DFT results

Compound, Symmetry, Theory, Result
CrPbLi₂O₄, I4̄2m, OFR2, volume of the unit cell (16 atoms) 190.9 Å³
ZrRhCuSn, F-43m, r2SCAN+rVV10, cell volume (Z = 4) 265.0 Å³; volume per atom 16.56 Å³
WNb, Cmmm, PET-MAD-S 1.6 (machine-learned potential), cell volume V 67.69 Å³; number of formula units Z 2; volume per atom 16.92 Å³
SrIrNiP2, I-4m2, DFT-LDA, cell volume (10 atoms) 170.0 Å³
Te, C2/m, DFT-LDA, unit-cell volume (6 atoms) 188.2 Å³
ordered In₀.₅Al₀.₅P₀.₅Sb₀.₅, Pmm2, r2SCAN meta-GGA, unit-cell volume 109.0 Å³; number of atoms in the cell 4
Zn₄CoO₅, Immm, DFT (PBE), unit cell volume (Z = 2) 201.9 Å³
ordered In₀.₅Ga₀.₅As₀.₂₅Sb₀.₇₅, Pm, HISS, conventional cell volume (8 atoms) 236.4 Å³; volume per atom 29.56 Å³